Calculated properties

| crystal | symmetry | system | theory | remark | result |
|---|---|---|---|---|---|
| Tl2Cs2Te2Se | C2/m | - | r²SCAN+rVV10 | - | permittivity at 633 nm (ε1) 4.2; permittivity at 633 nm (ε2) 3.8 |
| Sr4BiAsO | I4mm | - | DFT-HSE06 | - | calculated least direct gap 1.71 eV |
| NpMg2Rb3Se6 | C2/m | - | r²SCAN+rVV10 | - | distance to the next valence band of its spin 0.06 eV |
| Rh6CaAs4 | P-6m2 | - | DFT-r2SCAN | - | plasma frequency 3.03 eV; rms Fermi velocity 3.40 ×10⁵ m/s; resistivity times mean free path 19.1 ×10⁻¹⁶ Ω m²; lowest plasma frequency 2.98 eV; highest plasma frequency 3.05 eV; resistivity times mean free path along best axis 19.1 ×10⁻¹⁶ Ω m² |
| (100)-oriented SnAg2BeSe4 surface | I-4 | 5.9 Å slab | N12-SX | - | calculated band gap 0.5 eV |
| ScZr2Mn | I4/mmm | - | DFT-r2SCAN | - | permittivity at 633 nm (ε1) -3.0; permittivity at 633 nm (ε2) 27 |
| vanadium(IV) oxide (VO2) | Pnma | - | r²SCAN+U | - | mean on site force constant (V) 531 N/m; mean on site force constant (O) 237 N/m |
| Ta4AlS8 | P6_3/mmc | - | DFT-r2SCAN | metallic, and in good metals electrons carry most of the heat | bulk over shear modulus 1.47; longitudinal sound speed 5.02 km/s; transverse sound speed 3.00 km/s; mean sound speed 3.32 km/s; Debye temperature 378 K; minimum lattice thermal conductivity 0.90 W/(m K) |
| RhTi4C2S | P-6m2 | - | DFT-r2SCAN | - | colour CIELAB (L*) 76; colour CIELAB (a*) -4; colour CIELAB (b*) 4; colour CIELAB (C*) 6 |
| AlSr3O4F | I4/mcm | - | r²SCAN+U, at the ground state's structure | - | estimated depth of Ce³⁺'s 5d level below the conduction band 1.20 eV |
| GaTi2 | P6_3/mmc | - | DFT-r2SCAN | - | elastic constant (C11) 230 GPa; elastic constant (C12) 102 GPa; elastic constant (C13) 50.3 GPa; elastic constant (C33) 214 GPa; elastic constant (C44) 69.6 GPa |
| GaS monolayer on an Au (111) electrode | - | - | r²SCAN+rVV10 | - | unrelaxed work of separation 0.465 J/m²; spacing 2.96 Å; work function of the contact 5.18 eV; change of vacuum level on adding the sheet -0.776 eV |